Q: What does r2SCAN+rVV10 give for tetragonal niobium cobalt selenide NbCoSe2 in P-4m2 (+2.4% equibiaxial strain in (001))?
A: The density of states within about 0.2 eV of the Fermi level is 0.514 states/eV per atom, the mean Fermi velocity is 2.421 10⁵ m/s, the spin polarisation near the Fermi level is 15.04 %, the largest spin moment on one atom is 1.453 μB, the orbital moment of the most magnetic element is 0.050 μB and the energy relative to the unstrained cell is 10.27 meV/atom.

Task: estimate the MS2 result for AlB2-type NbB2 (+1.6% equibiaxial strain in (10-10)).
Answer: density of states within about 0.2 eV of the Fermi level 0.362 states/eV per atom, mean Fermi velocity 8.123 10⁵ m/s, energy relative to the unstrained cell 9.169 meV/atom and mean in-plane stress, positive in tension 9.791 GPa

Q: What does WC give for rhombohedral BaYB2O6 in R-3 (remark: doubtful: the average over energy may be far from the value at the Fermi level itself, and can even change the other way)?
A: The density of states within about 0.2 eV of the Fermi level is 0.856 states/eV per atom.

Task: estimate the LDA result for tetragonal Ni3Ga intermetallic in I4/mmm (+1.5% uniaxial strain parallel to [110]) (remark: doubtful: the average over energy may be far from the value at the Fermi level itself, and can even change the other way).
Answer: density of states within about 0.2 eV of the Fermi level 1.206 states/eV per atom

Task: estimate the LDA (VWN) result for trigonal HfSnS2Te2 in P3m1 (+3% uniaxial strain parallel to [11-20]).
Answer: density of states within about 0.2 eV of the Fermi level 0.228 states/eV per atom

Task: estimate the HSEsol result for tetragonal CoRh2Pt intermetallic in I-4m2 (fixed RuRh2Pt cell).
Answer: density of states within about 0.2 eV of the Fermi level 0.631 states/eV per atom, spin polarisation near the Fermi level 28.23 % and largest spin moment on one atom 2.453 μB

Q: What does PBEsol give for tetragonal PtCuZn intermetallic in I4mm?
A: The density of states within about 0.2 eV of the Fermi level is 0.251 states/eV per atom, the mean Fermi velocity is 8.818 10⁵ m/s, the shear modulus (Hill average) is 51.57 GPa, the Young's modulus (Hill average) is 141.4 GPa, the elastic constant C11 is 227.5 GPa and the elastic constant C12 is 161.6 GPa.

Task: estimate the PBEsol result for rhombohedral cadmium boride CdB in R-3m.
Answer: density of states within about 0.2 eV of the Fermi level 0.280 states/eV per atom and mean Fermi velocity 9.179 10⁵ m/s

Task: estimate the MGGAC result for Hf4ScGaN2 in P-6m2.
Answer: density of states within about 0.2 eV of the Fermi level 0.422 states/eV per atom

Q: What does HSE06+D3(BJ) give for 1T-TaSe2?
A: The density of states within about 0.2 eV of the Fermi level is 0.373 states/eV per atom and the mean Fermi velocity is 7.129 10⁵ m/s.

Task: estimate the r2SCAN+D3(BJ)-ATM+SOC result for orthorhombic lanthanum hafnium zirconium germanide La2HfZrGe2 in Immm.
Answer: density of states within about 0.2 eV of the Fermi level 1.202 states/eV per atom

Q: What does TM give for Zr2Co2Ni in Immm?
A: The density of states within about 0.2 eV of the Fermi level is 1.160 states/eV per atom.

Task: estimate the HISS result for orthorhombic Ta3Mo5 intermetallic in Imm2.
Answer: density of states within about 0.2 eV of the Fermi level 0.396 states/eV per atom

Task: estimate the PBEsol result for orthorhombic SrCuZn2Sn intermetallic in Imm2 (fixed SrAuZn2Sn cell).
Answer: density of states within about 0.2 eV of the Fermi level 0.480 states/eV per atom, Drude plasma energy (mean over directions) 5.569 eV and resistivity times mean free path, ρλ (mean over directions) 12.32 10⁻¹⁶ Ω m²

Q: What does HSE06 give for tetragonal calcium ruthenium iridium silicide CaRuIrSi2 in I-4m2?
A: The density of states within about 0.2 eV of the Fermi level is 0.366 states/eV per atom.

Task: estimate the HSE03 result for trigonal ruthenium cobalt nickel germanide RuCo2NiGe2 in P3m1.
Answer: density of states within about 0.2 eV of the Fermi level 0.249 states/eV per atom, spin polarisation near the Fermi level 33.05 % and largest spin moment on one atom 1.576 μB

Q: What does HSE06 give for hexagonal U2NiHgSn2 intermetallic in P-6m2?
A: The density of states within about 0.2 eV of the Fermi level is 0.534 states/eV per atom, the spin polarisation near the Fermi level is 19.67 % and the largest spin moment on one atom is 2.241 μB.

Task: estimate the HSE06 result for tetragonal ZrGaCd2 intermetallic in I4/mmm (fixed ZrGaTl2 cell).
Answer: density of states within about 0.2 eV of the Fermi level 0.687 states/eV per atom and mean Fermi velocity 5.143 10⁵ m/s

Task: estimate the WC result for Y2Pt5P2 in P4/mmm (on the lattice of Y2Rh5P2).
Answer: density of states within about 0.2 eV of the Fermi level 0.317 states/eV per atom

Task: estimate the r2SCAN result for tetragonal BaLaCa2Pt intermetallic in P4/mmm.
Answer: density of states within about 0.2 eV of the Fermi level 0.755 states/eV per atom, Drude plasma energy (mean over directions) 2.507 eV, Drude plasma energy (in the basal plane) 2.328 eV, Drude plasma energy (along c) 2.831 eV, resistivity times mean free path, ρλ (mean over directions) 28.78 10⁻¹⁶ Ω m² and resistivity times mean free path, ρλ (in the basal plane) 32.67 10⁻¹⁶ Ω m²

Q: What does PBEsol give for orthorhombic AgInSn2 intermetallic in Pmm2 (remark: doubtful)?
A: The density of states within about 0.2 eV of the Fermi level is 0.371 states/eV per atom.

Q: What does r2SCAN+rVV10 give for trigonal aluminum copper indium oxide Al2CuInO5 in P3m1?
A: The density of states within about 0.2 eV of the Fermi level is 0.406 states/eV per atom, the spin polarisation near the Fermi level is -68.11 % and the largest spin moment on one atom is 0.109 μB.

Task: estimate the PBEsol result for monoclinic hafnium nitride Hf4N5 in C2/m.
Answer: density of states within about 0.2 eV of the Fermi level 0.167 states/eV per atom

Task: estimate the LDA result for tetragonal Ti5Ru4Ga intermetallic in P4/mmm (remark: doubtful).
Answer: density of states within about 0.2 eV of the Fermi level 0.525 states/eV per atom